Simulation summary

## La5Cu4As4O4Cl2 (space group No. 139)
r2SCAN results
Cu-site Vzz: -3.96 ×10²¹ V/m²
electric field gradient asymmetry η at the copper nucleus: 0.45
magnitude of the Cu quadrupole coupling constant: 21.0 MHz
frequency of the uppermost Cu NQR line: 10.9 MHz
O-site Vzz: 0.42 ×10²¹ V/m²
electric field gradient asymmetry η at the oxygen nucleus: 0.85